Simulation summary

Within EAM (force field), MoSi2-type Zr2Pd (I4/mmm) is found to have a lowest zone-centre optic mode frequency (negative when imaginary) of 144.4 cm-1.
Cs2ThCl4IBr (Cm) was studied in DFT-r2SCAN, where its lowest zone-centre optic mode frequency (negative when imaginary) equals 21.76 cm-1.
CrTa3 (#123) (-1% biaxial strain in the (100) plane) was studied in DFT-r2SCAN, where its lowest zone-centre optic mode frequency (negative when imaginary) equals 92.20 cm-1.
GaInS3 (#36) (-3% uniaxial strain along [100], other dimensions held) was studied in rVV10, where its lowest zone-centre optic mode frequency (negative when imaginary) equals 40.51 cm-1.
Within BLYP, InIrNbLi (#216) is found to have a lowest zone-centre optic mode frequency (negative when imaginary) of 145.9 cm-1.
Within DFT-HSE06, Ru4Sr2Ge2AsP (#38) is found to have a lowest zone-centre optic mode frequency (negative when imaginary) of 112.3 cm-1.
SnMo3Ti3Ge (#146) was studied in PET-MAD-S 1.6 (machine-learned potential), where its lowest zone-centre optic mode frequency (negative when imaginary) equals 118.3 cm-1.
K2LiSb (R3m) was studied in PET-MAD-S 1.6 (machine-learned potential), where its lowest zone-centre optic mode frequency (negative when imaginary) equals 100.1 cm-1.
Within DFT-PBEsol, MoTaN2 (#31) is found to have a lowest zone-centre optic mode frequency (negative when imaginary) of 71.83 cm-1.
Within DFT-PBEsol, Co8N (#225) is found to have a lowest zone-centre optic mode frequency (negative when imaginary) of 119.1 cm-1.
Within DFT-HSE06, Pt5Sr (#191) (+2.4% biaxial strain in the (10-10) plane, other dimensions held) is found to have a lowest zone-centre optic mode frequency (negative when imaginary) of 53.42 cm-1.
Within DFT-r2SCAN, Cu2NiSc3 (#65) (at 6 GPa) is found to have a lowest zone-centre optic mode frequency (negative when imaginary) of 46.68 cm-1.
Within DFT-PBEsol, Al9WNbTi (#42) is found to have a lowest zone-centre optic mode frequency (negative when imaginary) of 113.9 cm-1.
Within MACE-MPA-0 (machine-learned potential), Cu4Pd (#87) (+2.25% uniaxial strain along [001]) is found to have a lowest zone-centre optic mode frequency (negative when imaginary) of 130.3 cm-1.
In4CdSb4S (#160) was studied in DFT-PBEsol, where its lowest zone-centre optic mode frequency (negative when imaginary) equals 23.81 cm-1.
Within DFT-HSE06, Al2Ga2P3Sb (#156) is found to have a lowest zone-centre optic mode frequency (negative when imaginary) of 49.67 cm-1.
Within DFT-PBEsol, B20 CoSi (-1.5% uniaxial strain along [111]) is found to have a lowest zone-centre optic mode frequency (negative when imaginary) of 203.9 cm-1.
Within DFT-HSE06, Mn3HgSe3Te (#156) (remark: not the ground state) is found to have a lowest zone-centre optic mode frequency (negative when imaginary) of 24.11 cm-1.
Within DFT-r2SCAN, B2NP (#115) (+3% biaxial strain in the (110) plane, other dimensions held) is found to have a lowest zone-centre optic mode frequency (negative when imaginary) of 250.3 cm-1.
Within DFT-PBEsol, CuAgZnGeS4 (I-4) (+3.38% shear strain between [110] and [001]) is found to have a lowest zone-centre optic mode frequency (negative when imaginary) of 57.27 cm-1.
Au5In (P4/mmm) was studied in DFT-HSE06, where its lowest zone-centre optic mode frequency (negative when imaginary) equals 36.72 cm-1.
Ta2Zr2SiGe (#74) (+1% biaxial strain in the (001) plane) was studied in DFT-r2SCAN, where its lowest zone-centre optic mode frequency (negative when imaginary) equals 62.88 cm-1.
Within PET-OMAD-S (machine-learned potential), AlGa2AsTe3 (#8) is found to have a lowest zone-centre optic mode frequency (negative when imaginary) of 34.14 cm-1.
AgSrI2Br (#5) was studied in DFT-HSE06, where its lowest zone-centre optic mode frequency (negative when imaginary) equals 19.09 cm-1.